Formula  Space group  Case  Method  Remark  Result  measured
PbB4O7  Pmn21  O vacancy, site 2a at 0 0.76 0.39  HSE06 hybrid DFT  further charges may be stable  (+2/0) charge transition level above the VBM 3.66 eV; (+2/0) charge transition level below the CBM 1.96 eV  -
Rh6Ni2W  C2/m, monoclinic  -  r2SCAN meta-GGA  -  shear modulus 132 GPa; Young's modulus E 341 GPa; Poisson's coefficient ν 0.29; density 12.8 g cm⁻³; bulk modulus (K) 270 GPa; universal anisotropy index A^U 0.58  -
AlMg2AgSe4  I-42m, tetragonal  aluminum vacancy (VAl)  r²SCAN+rVV10 with HSE06 band edges  further charges may be stable  zero-phonon transition energy for electron capture by the q = 0 defect 1.54 eV; E_rel (e⁻ capture at q = 0) 1.53 eV; mean phonon energy ħω for electron capture at q = 0 19 meV; lower-bound estimate of the Huang–Rhys parameter S for electron trapping in charge state 0 80.2; classical activation energy for non-radiative electron capture by a centre of charge 0 0.00 eV  -
Ga4Au9Ag2  P-3m1, trigonal  -  r2SCAN meta-GGA  -  number of electrons in occupied 4p states per Ga atom 2.4; occupied Ga 4p band centre relative to EF -4.04 eV  -
Ag3Mg4  I4/mmm, tetragonal  (103) face, terminated by half a layer of Ag, with Mg, Mg, Ag and Ag beneath  r2SCAN meta-GGA  -  perpendicular relaxation of the outermost silver atoms away from the slab's central plane -0.29 angstrom  -
CuAu-ordered GaInP2  P-4m2, tetragonal  -  HSE06 + SOC  -  thermopower of the undoped material at 900 K assuming DOS-proportional scattering -932 μV/K  -
Fd-3m Si(110) on Pnma SrIn2O4(001), fit 3  -  -  r²SCAN+rVV10 with HSE06 band edges  -  VBM of Si relative to SrIn2O4 3.04 eV; CBM of Si relative to SrIn2O4 0.669 eV  -
zinc-blende ZnS  -  silver–sodium complex (AgZn–NaZn)  HSE06 hybrid DFT  shallow levels aren't counted  lowest stable charge state -2 e  -
Au4AgCu5  Pmmm, orthorhombic  -  r2SCAN meta-GGA  -  CIE 1976 lightness 84; a* coordinate in CIELAB color space 1; CIELAB b* 12; C* 12  -
LiTaSiO5  P21/c  -  r2SCAN meta-GGA  -  ΔE_hull 0.0 meV per atom; cohesion energy 6.54 eV per atom; density 5.15 g cm⁻³; formation energy with SOC -2.984 eV per atom  -
Ag (111)/corundum-structured Al2O3 (0001) interface  -  -  r²SCAN+rVV10  this method failed a lab check: a work of adhesion's change between two substrates  work of separation 0.910 J/m^2; effective work of adhesion min(W_sep, 2γ_metal) 0.910 J/m^2; contact angle 105 °  Ag on Al2O3 (α): work of adhesion = 0.435 J/m² (solid metal, hydrogen atmosphere, high temperature, contact angle)
Ca2RhPt3As4  P-4m2  -  r2SCAN meta-GGA  -  imaginary part of the interband dielectric function at 0.5 eV 64; imaginary part of the interband dielectric function at 0.75 eV 33; imaginary part of the interband dielectric function at 1 eV 30; imaginary part of the interband dielectric function at 1.25 eV 25; imaginary part of the interband dielectric function at 1.5 eV 22; imaginary part of the interband dielectric function at 2 eV 11  -
Nb3Mn3ZnSi2  Pnma  -  r2SCAN meta-GGA  -  K0 147 GPa  -
LiGaAs2O7  C2  -  r2SCAN meta-GGA  -  electron effective mass along a direction 21° from [001] 0.36 mₑ; me* at 21° from the (100) plane normal 0.41 mₑ; effective mass of electrons along the crystallographic b axis 0.42 mₑ  -
Sc5MgZn6  Immm  -  r2SCAN meta-GGA  -  shear modulus 47.1 GPa; Young's modulus E 118 GPa; Poisson's coefficient ν 0.25; density 4.87 g cm⁻³; bulk modulus (K) 78.0 GPa; universal anisotropy index A^U 1.4  -
BeCd2MgTe4  Pm, monoclinic  -  r²SCAN+D4  -  minimum optical phonon frequency ω_min at the Γ point (imaginary modes negative) 26.06 cm^-1; mean clamped-ion dielectric constant 6.580; isotropically averaged refractive index n(λ → ∞) 2.565  -